formula & space group & case & functional & remark & Seebeck coefficient S at T = 900 K and doping concentration 1e+18 cm⁻³ [uV/K] & Seebeck coefficient S at T = 900 K and doping concentration 1e+19 cm⁻³ [uV/K] & Seebeck coefficient S at T = 900 K and doping concentration 1e+20 cm⁻³ [uV/K] & Seebeck coefficient S at T = 900 K and doping concentration 1e+21 cm⁻³ [uV/K] \\
\hline
Ca2AlNbO6 & P21/c & positive charge carriers (holes) & HSE06 + spin-orbit coupling & - & 895 & 697 & 498 & 301 \\
Ba3Pt2ZrO9 & P63/mmc & electrons & r²SCAN + spin-orbit coupling & The electrons are so heavy that they may hop rather than move in bands, which the calculation assumes & -851 & -653 & -455 & -258 \\
HgTeO3 & P-1 & positive charge carriers (holes) & r²SCAN + spin-orbit coupling & - & 757 & 559 & 362 & 176 \\
KInBr3 & P-3 & positive charge carriers (holes) & r²SCAN + spin-orbit coupling & - & 718 & 520 & 321 & 117 \\